compound & space group & method & result & measured \\
\hline
Ba₃NiTa₂O₉ (barium nickel tantalate) & #164 & BLYP & ε_s 39.0 & static permittivity = 23 (perovskite, ceramic, microwave, about 7 GHz) \\
Ga₄Pt₂MgY & #38 & r2SCAN & interband contribution to ε_2 at 0.5 eV 56; interband contribution to ε_2 at 0.75 eV 41; interband contribution to ε_2 at 1 eV 36; interband contribution to ε_2 at 1.25 eV 28; interband contribution to ε_2 at 1.5 eV 22; interband contribution to ε_2 at 2 eV 20 & - \\
spinel CdY₂Se₄ & - & r2SCAN+rVV10 shifted to the HSE06 gap & direct absorption coefficient at 589 nm 1.1 per μm; ideal solar cell efficiency for a 0.5 μm thick absorber with direct absorption only 21.2 % & - \\
Li₂SiSe₃ & #44 & LAK & formation enthalpy -0.95 eV/atom & - \\